DFT results

Calculations on Bi8 Se3 (space group R-3m, rhombohedral) with r2SCAN+D4, with independent particles yield an optical constant k of the film at 193 nm of 1.32 and a refractive index n of the film at 193 nm of 0.84.

Calculations on C3 Ti2 Zr2 (space group C2/m, monoclinic) with DFT-r2SCAN yield a transition temperature T_c calculated with μ* set to 0.10 of 0.00 K and a transition temperature T_c calculated with μ* set to 0.16 of 0.00 K.

Calculations on Mg1 O6 W1 Zn2 (space group R3, rhombohedral) with r2SCAN shifted to the HSE06 gap yield a photon energy at which the direct absorption coefficient reaches 1 μm⁻¹ of 4.51 eV, a theoretical onset energy in excess of the band gap E_g of 0.33 eV, a photon energy at which the direct absorption coefficient reaches 10 μm⁻¹ of 4.60 eV, an optical absorption coefficient for vertical transitions at a wavelength of 589 nm of 0.00 per μm and a theoretical maximum power conversion efficiency of a 0.5 μm thick solar cell from direct absorption of 0.0 %.

Calculations on Co1 Hf2 Mn3 (space group R-3m, rhombohedral) with DFT-r2SCAN yield a magnitude of the Hf spin magnetic moment with spin-orbit coupling of 0.69 μB, a magnitude of the Mn spin magnetic moment with spin-orbit coupling of 3.04 μB, a magnitude of the Co spin magnetic moment with spin-orbit coupling of 1.42 μB and a net μ_spin (SOC) of 8.09 μB per formula unit.

With DFT-r2SCAN, we obtain for the Al1 C1 Y1(001) surface (space group Cmcm, orthorhombic) a workfunction of 3.51 eV.

Calculations on Sr2IrPd3Ga4 (space group P-4m2) with DFT-r2SCAN yield a 400–700 nm absorption cross section per volume of a sphere in water in the small-particle limit of 28 μm²/μm³ and a 700–1350 nm absorption cross section per volume of a sphere in water in the small-particle limit of 4.4 μm²/μm³.

Calculations on Ir3 Y2 Zr1 (space group P4/mmm, tetragonal) with PET-MAD-S 1.6 (machine-learned potential) yield a bulk modulus B of 142 GPa.

With full matrix elements in PBEsol, on HSE06's bands, we obtain for chalcopyrite silver aluminum disulfide (space group I-42d, tetragonal) an electron mobility calculated with full electron–phonon matrix elements of 330 cm2/V·s.

With r2SCAN+D3(BJ)-ATM, we obtain for Ba3 Se9 Sr1 Ta2 (space group P-3m1, trigonal) an electron band mass of 0.29 m0.

Calculations on Sb1 Te1 U2 (space group R-3m, rhombohedral) with r2SCAN+rVV10 yield a formation energy per atom of -0.79 eV atom⁻¹.

Calculations on O8 Po3 Ti1 (space group Ia-3, cubic) with HSEsol yield a static k value of 50.2.

Calculations on Ba2 S8 U3 (space group C2/m, monoclinic) with r2SCAN+rVV10 yield a net magnetization of 0.46 μB per atom.

Calculations on CaPb2IrO6 (space group P21/c) with DFT-r2SCAN yield a magnitude of the Ir spin magnetic moment with spin-orbit coupling of 0.84 μB.

Calculations on In1 Ir2 Zn1 (space group P4/mmm, tetragonal) with DFT-r2SCAN yield an average atomic basin volume of iridium from Bader analysis of 18.7 Å^3, an average atomic basin volume of zinc from Bader analysis of 9.9 Å^3 and an average atomic basin volume of indium from Bader analysis of 13.1 Å^3.

With r2SCAN+rVV10, we obtain for Pt1 Sb1 Te1 (space group Pmn21, orthorhombic) a mean imaginary dielectric constant ε₂ due to interband transitions at wavelengths of 800 to 2500 nm of 21.

With r2SCAN+U+rVV10, we obtain for Co1 Cs2 I4 (space group Pnma, orthorhombic) a magnitude of the Co spin magnetic moment with spin-orbit coupling of 2.57 μB.

With DFT-PBEsol, we obtain for Ni6 Ti7 (space group R-3m, rhombohedral) (remark: without LO-TO splitting) a highest Γ-point phonon frequency of 361 cm⁻¹.

Calculations on Br6 Eu1 Fr2 Li1 (space group Fm-3m, cubic) with r2SCAN+rVV10 yield an average volume per atom of 34.2 A^3/atom.

Calculations on I6 Na2 U1 (space group R-3, rhombohedral) with DFT-HSE06 yield a theoretical energy band gap of 2.57 eV.

With DFT-r2SCAN, we obtain for ordered Mg0.5Hg0.5Se (space group Pmn21, orthorhombic) a net magnetization of 0.00 μB per atom.

Calculations on free holes in F7 Sn1 Ta1 (space group P21/m, monoclinic) with r2SCAN + SOC yield a Seebeck coefficient α for a doping density of 1e+18/cm³ at 900 K of 825 μV K⁻¹, a Seebeck coefficient α for a doping density of 1e+19/cm³ at 900 K of 626 μV K⁻¹, a Seebeck coefficient α for a doping density of 1e+20/cm³ at 900 K of 428 μV K⁻¹ and a Seebeck coefficient α for a doping density of 1e+21/cm³ at 900 K of 227 μV K⁻¹.

Calculations on Au1 La1 O2 (space group Pnnm, orthorhombic) ((010) biaxial strain, ε = +0.5%) with DFT-HSE06 (remark: doubtful) yield a harmonic mean of the directional hole effective masses of 0.703 m0.

Calculations on ordered Mg0.75Cd0.25O (space group Imm2, orthorhombic) with rMS-RPBEl yield a theoretical E_g^dir of 2.365 eV.

With DFT-r2SCAN, we obtain for Cs1 Cu1 F4 (space group I4/mcm, tetragonal) an energy above the convex hull of 62 meV atom⁻¹, a cohesion energy of 3.49 eV atom⁻¹ and a calculated density of 3.84 g/cm³.